DFT results

BaLaPt7 (space group R-3m); r²SCAN; M_tot: 0.00 μB per formula unit
La2Y5Hf6N15 (space group C2/m); r²SCAN; M_tot: 0.00 μB per formula unit
MgHfO2(OH)2 (space group P2_1/c); r2SCAN+rVV10; M_tot: 0.00 μB per formula unit
Zr2GeSiSe2 (space group P-4m2); r²SCAN; M_tot: 0.00 μB per formula unit
Y3CoGe2 (space group Pnma); r²SCAN; M_tot: 0.07 μB per formula unit
chalcostibite CuSbS2 (space group Pnma); r²SCAN; M_tot: 0.00 μB per formula unit
theta-copper dialuminide; r2SCAN+rVV10; M_tot: 0.00 μB per formula unit
CoPdCl4 (space group P2/m); r2SCAN+U; M_tot: 0.00 μB per formula unit
Zr4Nb4Si8Sb4Se3S (space group P4mm); r²SCAN; M_tot: 0.00 μB per formula unit
corundum-type Mg4Ta2O9 (space group P-3c1); r²SCAN; M_tot: 0.00 μB per formula unit
Tb2Hf2O7 (space group Ama2); HSE06 (remark: 4f moments left out); M_tot: 0.00 μB per formula unit
TlZnAsO4 (space group P2_1); r²SCAN; M_tot: 0.00 μB per formula unit